SiP in R-3m was studied in HSE06 + SOC, where its undoped conductivity over relaxation time (600 K) equals 0.00028 ×10¹⁸ per Ω m s and its undoped conductivity over relaxation time (900 K) equals 0.018 ×10¹⁸ per Ω m s.
orthorhombic CdCu2SiSe4 in Pmn21 was studied in HSE06 + SOC, where its undoped conductivity over relaxation time (a, 900 K) equals 0.00038 ×10¹⁸ per Ω m s, its undoped conductivity over relaxation time (b, 900 K) equals 0.00029 ×10¹⁸ per Ω m s and its undoped conductivity over relaxation time (c, 900 K) equals 0.00033 ×10¹⁸ per Ω m s.
rhombohedral Al2MgSe4 in R-3m was studied in r2SCAN + SOC, where its undoped conductivity over relaxation time (900 K) equals 0.00021 ×10¹⁸ per Ω m s.
Within HSE06 + SOC, marcasite-type ruthenium diarsenide in Pnnm is found to have a undoped conductivity over relaxation time (600 K) of 0.00088 ×10¹⁸ per Ω m s and a undoped conductivity over relaxation time (900 K) of 0.039 ×10¹⁸ per Ω m s.
ZnSnAsP in R3m was studied in HSE06 + SOC, where its undoped conductivity over relaxation time (a, 300 K) equals 1.6e-05 ×10¹⁸ per Ω m s, its undoped conductivity over relaxation time (a, 600 K) equals 0.013 ×10¹⁸ per Ω m s, its undoped conductivity over relaxation time (a, 900 K) equals 0.17 ×10¹⁸ per Ω m s, its undoped conductivity over relaxation time (c, 300 K) equals 1e-05 ×10¹⁸ per Ω m s, its undoped conductivity over relaxation time (c, 600 K) equals 0.0084 ×10¹⁸ per Ω m s and its undoped conductivity over relaxation time (c, 900 K) equals 0.11 ×10¹⁸ per Ω m s.
B20 PtAl in P213 was studied in HSE06 + SOC, where its undoped conductivity over relaxation time (300 K) equals 150 ×10¹⁸ per Ω m s, its undoped conductivity over relaxation time (600 K) equals 150 ×10¹⁸ per Ω m s and its undoped conductivity over relaxation time (900 K) equals 160 ×10¹⁸ per Ω m s.
rhombohedral ordered Sn0.125Ge0.875Te in R3m was studied in r2SCAN + SOC (remark: The undoped crystal's own electrons and holes change the coefficient by 10 μV/K or more up to 10¹⁸ per cm³ at 600 K and up to 10¹⁹ at 900 K, and the second set's often at heavier doping and lower temperature too. Those values hang on the gap, and on giving electrons and holes the same relaxation time. r2SCAN usually makes a gap too narrow. HSE06 gives these bands a gap of 0.53 eV), where its undoped conductivity over relaxation time (300 K) equals 0.0014 ×10¹⁸ per Ω m s, its undoped conductivity over relaxation time (600 K) equals 0.19 ×10¹⁸ per Ω m s and its undoped conductivity over relaxation time (900 K) equals 1.4 ×10¹⁸ per Ω m s.
monoclinic HgAg4Ge2S7 in Cc was studied in r2SCAN + SOC (remark: The undoped crystal's own electrons and holes change the coefficient by 10 μV/K or more up to 10¹⁹ per cm³ at 900 K, and the second set's often at heavier doping and lower temperature too. Those values, of which some even have their sign reversed, hang on the gap, and on giving electrons and holes the same relaxation time. r2SCAN usually makes a gap too narrow. HSE06 gives these bands a gap of 1.62 eV), where its undoped conductivity over relaxation time (best conducting, 600 K) equals 0.0011 ×10¹⁸ per Ω m s, its undoped conductivity over relaxation time (best conducting, 900 K) equals 0.038 ×10¹⁸ per Ω m s, its undoped conductivity over relaxation time (second, 600 K) equals 0.00085 ×10¹⁸ per Ω m s, its undoped conductivity over relaxation time (second, 900 K) equals 0.029 ×10¹⁸ per Ω m s, its undoped conductivity over relaxation time (third, 600 K) equals 0.00085 ×10¹⁸ per Ω m s and its undoped conductivity over relaxation time (third, 900 K) equals 0.029 ×10¹⁸ per Ω m s.
rhombohedral Ag8SF6 in R-3 was studied in r2SCAN + SOC (remark: The undoped crystal's own electrons and holes change the coefficient by 10 μV/K or more up to 10¹⁸ per cm³ at 300 K, up to 10²⁰ at 600 K and up to 10²⁰ at 900 K, and the second set's often at heavier doping and lower temperature too. Those values, of which some even have their sign reversed, hang on the gap, and on giving electrons and holes the same relaxation time. r2SCAN usually makes a gap too narrow. HSE06 gives these bands a gap of 1.08 eV), where its undoped conductivity over relaxation time (a, 300 K) equals 0.0075 ×10¹⁸ per Ω m s, its undoped conductivity over relaxation time (a, 600 K) equals 0.41 ×10¹⁸ per Ω m s, its undoped conductivity over relaxation time (a, 900 K) equals 1.8 ×10¹⁸ per Ω m s, its undoped conductivity over relaxation time (c, 300 K) equals 0.0070 ×10¹⁸ per Ω m s, its undoped conductivity over relaxation time (c, 600 K) equals 0.39 ×10¹⁸ per Ω m s and its undoped conductivity over relaxation time (c, 900 K) equals 1.8 ×10¹⁸ per Ω m s.
monoclinic RuLa3I3 in P21/m was studied in r2SCAN + SOC (remark: The undoped crystal's own electrons and holes change the coefficient by 10 μV/K or more up to 10²⁰ per cm³ at 300 K, up to 10²⁰ at 600 K and up to 10²¹ at 900 K, and the second set's often at heavier doping and lower temperature too. Those values hang on the overlap, and on giving electrons and holes the same relaxation time. r2SCAN can close a real gap. HSE06 gives these bands a gap of 0.14 eV), where its undoped conductivity over relaxation time (third, 300 K) equals 1.2 ×10¹⁸ per Ω m s, its undoped conductivity over relaxation time (third, 600 K) equals 2.5 ×10¹⁸ per Ω m s and its undoped conductivity over relaxation time (third, 900 K) equals 3.3 ×10¹⁸ per Ω m s.
hexagonal Ga2CaAs2 in P63/mmc was studied in HSE06 + SOC, where its undoped conductivity over relaxation time (300 K) equals 0.00017 ×10¹⁸ per Ω m s, its undoped conductivity over relaxation time (600 K) equals 0.042 ×10¹⁸ per Ω m s and its undoped conductivity over relaxation time (900 K) equals 0.35 ×10¹⁸ per Ω m s.
Within r2SCAN + SOC, trigonal CuLuS2 in P3m1 is found to have a undoped conductivity over relaxation time (a, 900 K) of 0.00087 ×10¹⁸ per Ω m s and a undoped conductivity over relaxation time (c, 900 K) of 0.00034 ×10¹⁸ per Ω m s.
Within r2SCAN + SOC, Ag2MgGeS4 in Pmn21 is found to have a undoped conductivity over relaxation time (a, 900 K) of 0.00069 ×10¹⁸ per Ω m s, a undoped conductivity over relaxation time (b, 900 K) of 0.00044 ×10¹⁸ per Ω m s and a undoped conductivity over relaxation time (c, 900 K) of 0.00048 ×10¹⁸ per Ω m s.
Within r2SCAN + SOC, SnSiP3 in Pnma (remark: The undoped crystal's own electrons and holes change the coefficient by 10 μV/K or more up to 10²¹ per cm³ at 300 K, up to 10²¹ at 600 K and up to 10²¹ at 900 K, and the second set's often at heavier doping and lower temperature too. Those values, of which some even have their sign reversed, hang on the overlap, and on giving electrons and holes the same relaxation time. r2SCAN can close a real gap. HSE06 gives these bands no gap) is found to have a undoped conductivity over relaxation time (a, 300 K) of 240 ×10¹⁸ per Ω m s, a undoped conductivity over relaxation time (a, 600 K) of 240 ×10¹⁸ per Ω m s, a undoped conductivity over relaxation time (a, 900 K) of 240 ×10¹⁸ per Ω m s, a undoped conductivity over relaxation time (b, 300 K) of 190 ×10¹⁸ per Ω m s, a undoped conductivity over relaxation time (b, 600 K) of 190 ×10¹⁸ per Ω m s and a undoped conductivity over relaxation time (b, 900 K) of 190 ×10¹⁸ per Ω m s.
pyrite-type platinum diphosphide was studied in r2SCAN + SOC, where its undoped conductivity over relaxation time (600 K) equals 5.4e-05 ×10¹⁸ per Ω m s and its undoped conductivity over relaxation time (900 K) equals 0.0085 ×10¹⁸ per Ω m s.
chalcopyrite zinc tin nitride in I-42d was studied in r2SCAN + SOC (remark: The undoped crystal's own electrons and holes change the coefficient by 10 μV/K or more up to 10¹⁹ per cm³ at 600 K and up to 10²⁰ at 900 K, and the second set's often at heavier doping and lower temperature too. Those values, of which some even have their sign reversed, hang on the gap, and on giving electrons and holes the same relaxation time. r2SCAN usually makes a gap too narrow. HSE06 gives these bands a gap of 1.18 eV), where its undoped conductivity over relaxation time (300 K) equals 0.0015 ×10¹⁸ per Ω m s, its undoped conductivity over relaxation time (600 K) equals 0.16 ×10¹⁸ per Ω m s and its undoped conductivity over relaxation time (900 K) equals 0.84 ×10¹⁸ per Ω m s.
AgZn2InTe4 in I-42m was studied in r2SCAN + SOC (remark: The undoped crystal's own electrons and holes change the coefficient by 10 μV/K or more up to 10¹⁸ per cm³ at 900 K, and the second set's often at heavier doping and lower temperature too. Those values hang on the gap, and on giving electrons and holes the same relaxation time. r2SCAN usually makes a gap too narrow. HSE06 gives these bands a gap of 1.28 eV), where its undoped conductivity over relaxation time (600 K) equals 0.00054 ×10¹⁸ per Ω m s and its undoped conductivity over relaxation time (900 K) equals 0.017 ×10¹⁸ per Ω m s.
monoclinic In2HgCu2S5 in Cm was studied in r2SCAN + SOC (remark: The undoped crystal's own electrons and holes change the coefficient by 10 μV/K or more up to 10¹⁹ per cm³ at 300 K, up to 10²⁰ at 600 K and up to 10²⁰ at 900 K, and the second set's often at heavier doping and lower temperature too. Those values, of which some even have their sign reversed, hang on the gap, and on giving electrons and holes the same relaxation time. r2SCAN can close a real gap), where its undoped conductivity over relaxation time (300 K) equals 0.78 ×10¹⁸ per Ω m s, its undoped conductivity over relaxation time (600 K) equals 2.0 ×10¹⁸ per Ω m s and its undoped conductivity over relaxation time (900 K) equals 3.5 ×10¹⁸ per Ω m s.
Within r2SCAN + SOC, orthorhombic LuAsSe in Pnma (remark: The undoped crystal's own electrons and holes change the coefficient by 10 μV/K or more up to 10¹⁹ per cm³ at 300 K, up to 10²⁰ at 600 K and up to 10²⁰ at 900 K, and the second set's often at heavier doping and lower temperature too. Those values, of which some even have their sign reversed, hang on the gap, and on giving electrons and holes the same relaxation time. r2SCAN usually makes a gap too narrow) is found to have a undoped conductivity over relaxation time (300 K) of 3.0 ×10¹⁸ per Ω m s, a undoped conductivity over relaxation time (600 K) of 11 ×10¹⁸ per Ω m s and a undoped conductivity over relaxation time (900 K) of 23 ×10¹⁸ per Ω m s.
hexagonal cadmium(II) telluride in P6422 was studied in HSE06 + SOC, where its undoped conductivity over relaxation time (600 K) equals 0.0014 ×10¹⁸ per Ω m s and its undoped conductivity over relaxation time (900 K) equals 0.035 ×10¹⁸ per Ω m s.
Within r2SCAN + SOC, rhombohedral TlKO2 in R-3m (remark: The undoped crystal's own electrons and holes change the coefficient by 10 μV/K or more up to 10¹⁸ per cm³ at 900 K, and the second set's often at heavier doping and lower temperature too. Those values hang on the gap, and on giving electrons and holes the same relaxation time. r2SCAN usually makes a gap too narrow. HSE06 gives these bands a gap of 2.04 eV) is found to have a undoped conductivity over relaxation time (a, 900 K) of 0.0072 ×10¹⁸ per Ω m s and a undoped conductivity over relaxation time (c, 900 K) of 0.0049 ×10¹⁸ per Ω m s.
Cu2ZnSnSe3S in Cm was studied in r2SCAN + SOC (remark: The undoped crystal's own electrons and holes change the coefficient by 10 μV/K or more up to 10¹⁹ per cm³ at 300 K, up to 10²⁰ at 600 K and up to 10²⁰ at 900 K, and the second set's often at heavier doping and lower temperature too. Those values, of which some even have their sign reversed, hang on the gap, and on giving electrons and holes the same relaxation time. r2SCAN usually makes a gap too narrow. HSE06 gives these bands a gap of 0.68 eV), where its undoped conductivity over relaxation time (best conducting, 300 K) equals 0.47 ×10¹⁸ per Ω m s, its undoped conductivity over relaxation time (best conducting, 600 K) equals 1.5 ×10¹⁸ per Ω m s, its undoped conductivity over relaxation time (best conducting, 900 K) equals 3.4 ×10¹⁸ per Ω m s, its undoped conductivity over relaxation time (second, 300 K) equals 0.33 ×10¹⁸ per Ω m s, its undoped conductivity over relaxation time (second, 600 K) equals 1.3 ×10¹⁸ per Ω m s and its undoped conductivity over relaxation time (second, 900 K) equals 3.1 ×10¹⁸ per Ω m s.
tetragonal CdKSb in P4/nmm was studied in r2SCAN + SOC (remark: The undoped crystal's own electrons and holes change the coefficient by 10 μV/K or more up to 10²⁰ per cm³ at 300 K, up to 10²⁰ at 600 K and up to 10²⁰ at 900 K, and the second set's often at heavier doping and lower temperature too. Those values, of which some even have their sign reversed, hang on the gap, and on giving electrons and holes the same relaxation time. r2SCAN usually makes a gap too narrow. HSE06 gives these bands a gap of 0.14 eV), where its undoped conductivity over relaxation time (300 K) equals 5.0 ×10¹⁸ per Ω m s, its undoped conductivity over relaxation time (600 K) equals 8.9 ×10¹⁸ per Ω m s and its undoped conductivity over relaxation time (900 K) equals 13 ×10¹⁸ per Ω m s.
rhombohedral InZn4As3 in R-3m was studied in HSE06 + SOC, where its undoped conductivity over relaxation time (a, 300 K) equals 68 ×10¹⁸ per Ω m s, its undoped conductivity over relaxation time (a, 600 K) equals 70 ×10¹⁸ per Ω m s, its undoped conductivity over relaxation time (a, 900 K) equals 72 ×10¹⁸ per Ω m s, its undoped conductivity over relaxation time (c, 300 K) equals 160 ×10¹⁸ per Ω m s, its undoped conductivity over relaxation time (c, 600 K) equals 160 ×10¹⁸ per Ω m s and its undoped conductivity over relaxation time (c, 900 K) equals 160 ×10¹⁸ per Ω m s.